PET-OMat-S (machine-learned potential) run on KH (space group No. 225) finished: volume of the unit cell = 185.4 Å³, number of atoms in the cell = 8
r2SCAN+rVV10 run on LaMnInSe3 (space group No. 63) finished: unit cell volume (Z = 4) = 692.6 Å³
r2SCAN+rVV10 run on AsS7 (space group P1) finished: unit cell volume (16 atoms) = 424.5 Å³
r2SCAN run on Th2Al3Si (space group No. 191) finished: cell volume (Z = 2) = 270.5 Å³
PET-OMat-S (machine-learned potential) run on Cr2Co3Sn2 (space group R3m) finished: unit cell volume (hexagonal axes) = 308.6 Å³, number of formula units Z = 3
SevenNet-l3i5 (machine-learned potential) run on TiCoCuAl (space group No. 25) finished: volume of the conventional unit cell = 52.78 Å³, number of formula units Z = 1
r2SCAN+rVV10 run on Ga3PSe3 (space group No. 160) finished: unit cell volume (hexagonal axes) = 481.9 Å³, number of formula units Z = 3, volume per atom = 22.95 Å³
HSE06 run on NaAuSe2 (space group No. 12) finished: cell volume V = 213.1 Å³, number of formula units Z = 2
PET-OMat-S (machine-learned potential) run on InAl3Sb4 (space group P3m1) finished: unit-cell volume = 254.0 Å³, number of atoms in the cell = 8
PET-OMat-S+D3(BJ) (machine-learned potential) run on CdHg5S6 (space group No. 157) finished: cell volume (12 atoms) = 310.2 Å³
r2SCAN+rVV10 run on CsTlCrGeBr6 (space group No. 87) finished: volume of the unit cell (Z = 4) = 1234 Å³
r2SCAN+rVV10 run on TlTb5Te4 (space group No. 87) finished: unit cell volume (20 atoms) = 583.8 Å³, volume per atom = 29.19 Å³
PBEsol run on La3SnN (space group No. 166) finished: volume of the unit cell (hexagonal axes) = 1152 Å³, number of atoms in the cell = 45
r2SCAN run on Sc2WRu5Si2 (space group No. 127) finished: cell volume = 301.0 Å³, number of formula units Z = 2
r2SCAN run on Ag2Be9S10 (space group No. 115) finished: conventional cell volume = 312.3 Å³, number of formula units Z = 1
r2SCAN+rVV10 run on Cs2GeSbS4I (space group No. 4) finished: unit cell volume = 604.3 Å³, number of atoms in the cell = 18